TaFe2Al (P4/mmm) by WC → lowest optical phonon at the zone centre (negative if imaginary) 152.9 cm⁻¹